Computed values

| crystal | symmetry | theory | cell volume [Å³] | number of formula units Z |
|---|---|---|---|---|
| zinc-blende SiGe | F-43m | PET-OMat-S (machine-learned potential) | 175.6 | 4 |